Calculated properties

| crystal | space group | case | functional | remark | result |
|---|---|---|---|---|---|
| SrY2O4 | Fd-3m | electrons | r2SCAN+SOC | - | Seebeck coefficient α for a doping density of 1e+18/cm³ at 900 K -554 μV/K; Seebeck coefficient α for a doping density of 1e+19/cm³ at 900 K -359 μV/K; Seebeck coefficient α for a doping density of 1e+20/cm³ at 900 K -183 μV/K; Seebeck coefficient α for a doping density of 1e+21/cm³ at 900 K -97 μV/K |
| MoMn₂P₁₂ | C2/c | - | r2SCAN | - | average volume per atom 14.5 A^3/atom |
| TiNbV₄ | F-43m | with the lattice vectors of TiNbCr₄ | HSE06 | - | lowest ω_opt(Γ) (< 0 if imaginary) 164.9 cm^-1 |
| Cd₂ZnSe₂S | Cmc2₁ | - | HSE06 | - | calculated Eg (direct) 1.98 eV |
| Ta5Nb6Sb | Immm | 121Sb Mössbauer spectrum | r2SCAN | - | Sb Mössbauer isomer shift with respect to InSb 2.70 mm/s; nuclear quadrupole coupling constant of antimony -1.38 mm/s; principal EFG component Vzz at the Sb site 3.16 ×10²¹ V/m²; EFG asymmetry (Sb) 0.67 |
| a-Si–La–O–N (27.5 at.% Si, 13.5 at.% La, 26.6 at.% O and 32.5 at.% N) | - | - | r2SCAN+rVV10 | a learned potential made the glass | isochoric specific heat capacity from harmonic phonons at 100 K 0.174 J g⁻¹ K⁻¹; isochoric specific heat capacity from harmonic phonons at 150 K 0.264 J g⁻¹ K⁻¹; isochoric specific heat capacity from harmonic phonons at 200 K 0.341 J g⁻¹ K⁻¹; isochoric specific heat capacity from harmonic phonons at 250 K 0.405 J g⁻¹ K⁻¹; isochoric specific heat capacity from harmonic phonons at 300 K 0.457 J g⁻¹ K⁻¹; isochoric specific heat capacity from harmonic phonons at 400 K 0.532 J g⁻¹ K⁻¹ |
| KTl₂NpBr₆ | P2₁/c | - | r2SCAN+U | - | absolute value of the spin moment μS at the Np site (SOC included) 3.65 μ_B; total spin magnetic moment with spin-orbit coupling 3.88 μB per formula unit |
| Hf₂RhIn | P4/mmm | - | r2SCAN | - | Hf 5d partial density of states at the Fermi level per eV per Hf atom 0.90; Rh 4d partial density of states at the Fermi level per eV per Rh atom 0.47; In 5s partial density of states at the Fermi level per eV per In atom 0.028; In 5p partial density of states at the Fermi level per eV per In atom 0.18 |
| Sn2WO5 | P21/c | electrons | HSE06 | - | Seebeck coefficient α for a doping density of 1e+18/cm³ at 300 K -588 μV/K; Seebeck coefficient α for a doping density of 1e+19/cm³ at 300 K -390 μV/K; Seebeck coefficient α for a doping density of 1e+20/cm³ at 300 K -198 μV/K; Seebeck coefficient α for a doping density of 1e+21/cm³ at 300 K -44 μV/K |
| MnPd₁₅Sn₄ | P4/mmm | - | r2SCAN | - | Drude plasma frequency 2.48 eV; root mean square (RMS) electron velocity on the Fermi surface 3.02 ×10⁵ m/s; bulk resistivity × electron mean free path 28.2 ×10⁻¹⁶ Ω m²; ħω_p,min 1.90 eV; plasma frequency along the direction where it is highest 2.73 eV; figure of merit ρλ along the optimal transport axis 23.5 ×10⁻¹⁶ Ω m² |
| NaAgGa₂Te₄ | I-42m | - | HSE06 | - | formation energy per atom -0.50 eV per atom |
| YbFe2Ge2 | I4/mmm | - | r2SCAN | - | reflectance at 450 nm 37 %; reflectance at 550 nm 48 %; reflectance at 633 nm 49 %; reflectance at 650 nm 48 % |
| ordered Ga₀.₂₅Al₀.₇₅ | I4/mmm | - | r2SCAN | - | reflectance at 450 nm 92 %; reflectance at 550 nm 91 %; reflectance at 633 nm 90 %; reflectance at 650 nm 89 % |
| Zr₄Au₂In₅ | P2/m | - | r2SCAN | - | ε2 at 3 eV excluding the intraband (Drude) term 16; ε2 at 5 eV excluding the intraband (Drude) term 11 |
| Gd₂Pd₂O₅ | P4₂/m | - | r2SCAN | - | average on-site force constant of Gd 180 N/m; average on-site force constant of Pd 357 N/m; average on-site force constant of O 193 N/m |
| SrSnOTe | Pnma | 300 K | r2SCAN+rVV10 | - | lattice thermal conductivity along the a axis 0.98 W m-1 K-1; κ_lat (b axis) 1.7 W m-1 K-1; LTC along the c-axis 1.1 W m-1 K-1 |
| ordered ScBiTe₀.₅Se₀.₅ | P4mm | biaxially strained by +2% in the (100) plane | r2SCAN+rVV10 | - | average volume per atom 26.4 A^3/atom |
| Pb₂AsI | R-3m | - | r2SCAN+rVV10 | - | centre of gravity of the occupied As 4p states with respect to the Fermi energy -2.79 eV; iodine 5p occupation number per atom 5.2; centre of gravity of the occupied I 5p states with respect to the Fermi energy -3.48 eV |
| LaCrSbO6 | Cc | - | r2SCAN+U | - | square root of the per-axis mean-square displacement (MSD) of La at 298 K 0.084 Å; square root of the per-axis mean-square displacement (MSD) of Cr at 298 K 0.069 Å; square root of the per-axis mean-square displacement (MSD) of Sb at 298 K 0.067 Å; square root of the per-axis mean-square displacement (MSD) of O at 298 K 0.089 Å |
| AuGa₄Te₇ | Pmn2₁ | - | r2SCAN+rVV10 | - | gold 5d occupation number per atom 9.7; centre of gravity of the occupied Au 5d states with respect to the Fermi energy -3.70 eV; gallium 4s occupation number per atom 1.2; centre of gravity of the occupied Ga 4s states with respect to the Fermi energy -7.11 eV; gallium 4p occupation number per atom 1.9; tellurium 5s occupation number per atom 1.7 |
| AgMgF₆ | P-1 | - | r2SCAN | - | TN 2.0 K; TMF 2.9 K; paramagnetic Curie–Weiss temperature -0.88 K; bandwidth of the spin-wave dispersion 2.4 meV; maximum magnon velocity 0.75 km s⁻¹; min. magnon speed 0.24 km s⁻¹ |
| AlSb(110) [F-43m]/CuI(110) [F-43m] junction | - | - | r2SCAN+rVV10 | - | ideal work of adhesion 0.89 J/m2; closest atomic contact across the interface 2.48 Å; interface dipole barrier 0.26 eV |
| YSc₆S₈ | Fm-3m | - | r2SCAN | - | reflectance at 450 nm 11 %; reflectance at 550 nm 9 %; reflectance at 633 nm 54 %; reflectance at 650 nm 59 % |
| ordered Nb₂.₅Ta₀.₅Ge₂ | P4/m | - | LDA | doubtful: it includes the strain energy of another functional's geometry | formation energy per atom -0.47 eV per atom |
| A15 Nb₃Si | - | +1% axial strain in the [110] direction | MS-PBEl | - | DOS near EF (about ±0.2 eV) 1.302 states/eV per atom; E_strain 0.945 meV atom⁻¹; uniaxial normal stress (compression negative) 2.004 GPa |
| Al0.75Ga0.25As0.4375P0.5625/Al0.25Ga0.75As0.4375P0.5625 on AlAs0.4375P0.5625(001) | - | - | HSE06+SOC | - | barrier height for electrons going from Al₀.₇₅Ga₀.₂₅As₀.₄₃₇₅P₀.₅₆₂₅ to Al₀.₂₅Ga₀.₇₅As₀.₄₃₇₅P₀.₅₆₂₅ 0.261 eV; barrier height for holes going from Al₀.₇₅Ga₀.₂₅As₀.₄₃₇₅P₀.₅₆₂₅ to Al₀.₂₅Ga₀.₇₅As₀.₄₃₇₅P₀.₅₆₂₅ -0.287 eV; calculated bandgap of Al₀.₇₅Ga₀.₂₅As₀.₄₃₇₅P₀.₅₆₂₅ 2.048 eV; calculated bandgap of Al₀.₂₅Ga₀.₇₅As₀.₄₃₇₅P₀.₅₆₂₅ 2.022 eV |
| MgPd5Ga | P4/mmm | - | r2SCAN | - | volume-normalized absorption cross section of a small nanosphere in water (400–700 nm) 19 μm²/μm³; volume-normalized absorption cross section of a small nanosphere in water (700–1350 nm) 5.9 μm²/μm³ |
| BeCdZn₂S₄ | R3m | - | PBEsol | without LO-TO splitting | top zone-centre optical mode 597 cm^-1 |
| Cs₂BaThS₄ | P2/m | - | r2SCAN+rVV10 | - | gravimetric heat capacity at constant volume (298 K) 0.250 J g⁻¹ K⁻¹ |
| TlFe₂Cl₆ | C2 | - | r2SCAN+U+rVV10 | - | ρ_calc 3.28 g/cm3 |
| Sr2TaO4 | I4/mmm | - | rSCAN | - | DOS near EF (about ±0.2 eV) 0.358 states/eV per atom |
| sodalite-type Na₄Ga₃Ge₃O₁₂(BH₄) | - | 300 K | r2SCAN | - | lattice component of thermal conductivity (κl) 3.9 W m-1 K-1; lattice thermal conductivity κ_pure of isotopically pure material 3.9 W m-1 K-1; lattice contribution to the thermal conductivity with 100 nm grains 2.5 W m-1 K-1; lattice component of thermal diffusivity 1.9 mm²/s; isochoric volumetric heat capacity 2.04 MJ/(m³ K) |